{"compound": "Cr5TlSe8", "space_group": "C2/m", "method": "revPBE+D3", "remark": "D3 may have made this false", "volume of the conventional unit cell [Å³]": 586.9, "number of formula units Z": 2}
{"compound": "CaCu", "space_group": "Pm-3m", "method": "LDA", "volume of the conventional unit cell [Å³]": 39.81, "number of formula units Z": 1, "volume per atom [Å³]": 19.90}
{"compound": "C18H10F4N2O5Zn", "space_group": "P-1", "method": "r2SCAN+rVV10", "unit cell volume [Å³]": 807.2, "number of atoms in the cell": 80}
{"compound": "AlV", "space_group": "P2_1/m", "method": "PBEsol", "cell volume V [Å³]": 55.63, "number of formula units Z": 2, "volume per atom [Å³]": 13.91}
{"compound": "Nb2AsP", "space_group": "R3m", "method": "MACE-MPA-0 (machine-learned potential)", "unit cell volume (hexagonal axes) [Å³]": 197.0, "number of formula units Z": 3}
{"compound": "ordered Ta1.6Nb0.4B", "space_group": "C2/m", "method": "SevenNet-0 (machine-learned potential)", "volume of the unit cell (30 atoms) [Å³]": 449.0}
{"compound": "AlYP2", "space_group": "P3m1", "method": "r²SCAN", "cell volume [Å³]": 102.4, "number of formula units Z": 1, "volume per atom [Å³]": 25.60}
{"compound": "MoMgPb2O6", "space_group": "Fm-3m", "method": "PBE", "conventional cell volume [Å³]": 516.4, "number of atoms in the cell": 40}
{"compound": "InAlB2N4", "space_group": "P3m1", "method": "PBEsol", "conventional cell volume (8 atoms) [Å³]": 73.57}
{"compound": "CoO2H", "space_group": "P2_1/c", "method": "r2SCAN+rVV10", "unit cell volume [Å³]": 108.2, "number of atoms in the cell": 16}
{"compound": "SnPb2Se3", "space_group": "I4/mmm", "method": "PBEsol", "unit cell volume [Å³]": 330.7, "number of formula units Z": 2, "volume per atom [Å³]": 27.56}
{"compound": "AlTa2O6", "space_group": "Cmmm", "method": "r²SCAN", "cell volume (Z = 4) [Å³]": 385.9}
{"compound": "Zn5NiTi4", "space_group": "P4/mmm", "method": "r²SCAN", "unit cell volume [Å³]": 146.1, "number of atoms in the cell": 10}
{"compound": "ScAg2", "space_group": "I4/mmm", "method": "r²SCAN", "unit cell volume [Å³]": 111.4, "number of formula units Z": 2}
{"compound": "GaMnO3", "space_group": "P-1", "method": "r²SCAN", "unit cell volume (10 atoms) [Å³]": 99.80}
{"compound": "CuAg9", "space_group": "P4/m", "method": "PET-OMAD-S (machine-learned potential)", "conventional cell volume (Z = 1) [Å³]": 161.2, "volume per atom [Å³]": 16.12}
{"compound": "LiCu3S3", "space_group": "R-3", "method": "r²SCAN", "unit cell volume (hexagonal axes, 42 atoms) [Å³]": 685.0, "volume per atom [Å³]": 16.31}
{"compound": "GaScN2", "space_group": "R-3m", "method": "PBEsol", "unit cell volume (hexagonal axes) [Å³]": 123.6, "number of formula units Z": 3, "volume per atom [Å³]": 10.30}
{"compound": "Ru2LaSb2", "space_group": "I4/mmm", "method": "PBEsol", "unit cell volume [Å³]": 214.4, "number of formula units Z": 2, "volume per atom [Å³]": 21.44}
{"compound": "ordered ZrAs0.5P0.5", "space_group": "P6_3/mmc", "method": "r²SCAN", "conventional cell volume [Å³]": 155.7, "number of atoms in the cell": 8}
{"compound": "ZnPt3", "space_group": "Cmmm", "method": "HSE06", "unit cell volume [Å³]": 118.0, "number of atoms in the cell": 8, "volume per atom [Å³]": 14.75}
{"compound": "Sr2Ni2GaGe", "space_group": "P4mm", "method": "SevenNet-l3i5 (machine-learned potential)", "unit cell volume (Z = 1) [Å³]": 141.7}
{"compound": "Ti5Pb9O28", "space_group": "Cmmm", "method": "r2SCAN+U+rVV10", "volume of the unit cell [Å³]": 1057, "number of formula units Z": 2}
{"compound": "GaTlSSe", "space_group": "R3m", "method": "vdW-DF2", "volume of the unit cell (hexagonal axes, Z = 6) [Å³]": 732.5}
{"compound": "ordered In0.2Al0.8P0.2As0.8", "space_group": "R3m", "method": "AM05", "unit cell volume (hexagonal axes, 30 atoms) [Å³]": 704.1, "volume per atom [Å³]": 23.47}
{"compound": "ScTi3O6", "space_group": "I213", "method": "r2SCAN+U+rVV10", "unit cell volume [Å³]": 892.8, "number of formula units Z": 8}
{"compound": "MgBaSbAs", "space_group": "P4/nmm", "method": "r²SCAN", "cell volume V (Z = 2) [Å³]": 236.4, "volume per atom [Å³]": 29.55}
{"compound": "Pd2Si", "space_group": "P-62m", "method": "r²SCAN", "conventional cell volume [Å³]": 127.1, "number of atoms in the cell": 9, "volume per atom [Å³]": 14.12}
{"compound": "SiP2O7", "space_group": "P21/c", "method": "MACE-MPA-0 (machine-learned potential)", "cell volume (20 atoms) [Å³]": 195.3, "volume per atom [Å³]": 9.766}
{"compound": "CoW2B2", "space_group": "Immm", "method": "r²SCAN", "conventional cell volume (10 atoms) [Å³]": 101.6}
{"compound": "Ni6TiHf", "space_group": "P-6m2", "method": "PBE", "volume of the conventional unit cell [Å³]": 98.52, "number of formula units Z": 1}
{"compound": "Ti15AlO32", "space_group": "Cmmm", "method": "r²SCAN", "cell volume V (Z = 2) [Å³]": 990.7}